Q: What does PBEsol+DMFT give for Sc3RhCo2 (space group I4/mmm, No. 139) (at 1.5 GPa)?
A: The Sommerfeld coefficient γ is 9.252 mJ/(mol K²).

Q: What does PBEsol+DMFT give for Ti3MoSi2 (space group Fmm2, No. 42)?
A: The Sommerfeld coefficient γ is 12.822 mJ/(mol K²).

Q: What does PBEsol+DMFT give for Zr2V3Ir (space group R-3m)?
A: The Sommerfeld coefficient γ is 8.670 mJ/(mol K²).

Q: What does PBEsol+DMFT give for IrMn (space group P4/mmm, No. 123) (+1.2% shear strain between [110] and [001])?
A: The Sommerfeld coefficient γ is 22.50 mJ/(mol K²).